Compound  Symmetry  Theory  Width of the hyperbolic region [eV]  ⟨ε2^inter⟩ (800–2500 nm)
Pt2Y2Ca  No. 127  r2SCAN meta-GGA  0.00  37